We ran MS2 on BaGaSb (space group P3m1) and found that its volume of the conventional unit cell is 95.01 Å³ and its number of formula units Z is 1.

We ran DFT (r2SCAN) on cubic Ir2ZnAl (space group Fm-3m, cubic) and found that its volume of the conventional unit cell is 215.1 Å³, its number of formula units Z is 4 and its volume per atom is 13.44 Å³.

When tetragonal Cd5S4Te (space group I-4m2, tetragonal) is calculated with DFT-PBEsol, the volume of the conventional unit cell is 530.1 Å³ and the number of formula units Z is 2.

When monoclinic CdGa2Se2S2 (space group C2, monoclinic) is calculated with r2SCAN+rVV10, the volume of the conventional unit cell (Z = 2) is 334.7 Å³ and the volume per atom is 23.91 Å³.

When tetragonal ordered Mg0.2Zn0.8Zr (space group P4/mmm, tetragonal) is calculated with DFT (r2SCAN), the volume of the conventional unit cell is 190.2 Å³, the number of atoms in the cell is 10 and the volume per atom is 19.02 Å³.

We ran DFT (r2SCAN) on orthorhombic Co5NiPt4 (space group Pmmm, orthorhombic) and found that its volume of the conventional unit cell (Z = 1) is 128.7 Å³.

We ran GFN1-xTB (tight binding) on wurtzite BeTe and found that its volume of the conventional unit cell is 85.67 Å³ and its number of formula units Z is 2.

When triclinic NbWMo4 (space group P-1, triclinic) is calculated with DFT (r2SCAN), the volume of the conventional unit cell (Z = 1) is 96.19 Å³.

We ran MACE-MPA-0 (machine-learned potential) on orthorhombic LaScGe2 (space group Amm2, orthorhombic) and found that its volume of the conventional unit cell is 189.3 Å³, its number of atoms in the cell is 8 and its volume per atom is 23.66 Å³.

When Zn2SO4 (space group P2/c) is calculated with PBE+D3(BJ), the volume of the conventional unit cell (14 atoms) is 198.1 Å³.

When hexagonal V2MnGeP (space group P6_3/mmc, hexagonal) is calculated with DFT-PBE, the volume of the conventional unit cell is 136.2 Å³ and the number of formula units Z is 2.

We ran DFT (r2SCAN) on orthorhombic Mn2GaSi (space group Cmmm, orthorhombic) (remark: doubtful) and found that its volume of the conventional unit cell is 100.0 Å³ and its number of formula units Z is 2.

We ran r2SCAN+rVV10 on trigonal Ag2Sn (space group P-3m1, trigonal) and found that its volume of the conventional unit cell is 59.52 Å³, its number of atoms in the cell is 3 and its volume per atom is 19.84 Å³.

When PtNi4 (space group C2/m) is calculated with MACE-MPA-0 (machine-learned potential), the volume of the conventional unit cell (Z = 2) is 121.8 Å³.

When trigonal InGa3Te4 (space group P3m1, trigonal) is calculated with PBE+D3(BJ), the volume of the conventional unit cell is 248.3 Å³, the number of formula units Z is 1 and the volume per atom is 31.04 Å³.

When Y2CH2 (space group P-3m1) is calculated with PET-OMAD-S (machine-learned potential), the volume of the conventional unit cell (Z = 1) is 67.69 Å³.

We ran r2SCAN+U on orthorhombic Ba4FeO5 (space group Pmmm, orthorhombic) and found that its volume of the conventional unit cell is 382.0 Å³ and its number of formula units Z is 2.

We ran DFT (r2SCAN) on MAX-phase Hf2SnN and found that its volume of the conventional unit cell is 132.8 Å³, its number of formula units Z is 2 and its volume per atom is 16.60 Å³.

When orthorhombic VRe2Sn (space group Ama2, orthorhombic) is calculated with MACE-MPA-0 (machine-learned potential), the volume of the conventional unit cell (16 atoms) is 256.9 Å³ and the volume per atom is 16.05 Å³.

We ran SevenNet-l3i5 (machine-learned potential) on trigonal RbAlSe2O8 (space group P-3m1, trigonal) and found that its volume of the conventional unit cell (12 atoms) is 203.3 Å³.

When Ag2GeTe3 (space group Cm) is calculated with DFT-PBEsol, the volume of the conventional unit cell is 363.7 Å³ and the number of atoms in the cell is 12.

When monoclinic K2HfCl2I4 (space group C2/m, monoclinic) is calculated with DFT-PBEsol, the volume of the conventional unit cell (18 atoms) is 645.3 Å³ and the volume per atom is 35.85 Å³.

We ran r2SCAN+rVV10 on trigonal W2MoSe2Te4 (space group P3m1, trigonal) and found that its volume of the conventional unit cell (Z = 1) is 222.7 Å³.

We ran SevenNet-l3i5 (machine-learned potential) on FeCoMn2B4 (space group Pm) and found that its volume of the conventional unit cell is 64.53 Å³ and its number of formula units Z is 1.